ScCd₂NbO₆ (P4/mmm) by PET-OMat-S (machine-learned potential) -> cell volume V 133.3 Å³, number of atoms in the cell 10, volume per atom 13.33 Å³
Al₂ZrTi (P4mm) by rev-vdW-DF2 -> volume of the conventional unit cell 71.36 Å³, number of formula units Z 1, volume per atom 17.84 Å³
Ti2Mo (P4/mmm) by SCAN -> cell volume 97.29 Å³, number of formula units Z 2
AgSeO₃ (P-1) by r2SCAN+rVV10 -> unit cell volume (10 atoms) 161.0 Å³
Pb3HgSTe3 (Pm) by rSCAN -> unit cell volume (Z = 1) 302.9 Å³, volume per atom 37.86 Å³
Ti2N2S (Cmc21) by SevenNet-0 (machine-learned potential) -> unit cell volume (20 atoms) 372.5 Å³
C₉H₆Cl₃NO (P2₁/c) by r2SCAN+rVV10 -> cell volume (Z = 4) 967.2 Å³, volume per atom 12.09 Å³
B₃N₂As (Cm) by GFN1-xTB (tight binding) -> conventional cell volume 123.3 Å³, number of formula units Z 2, volume per atom 10.28 Å³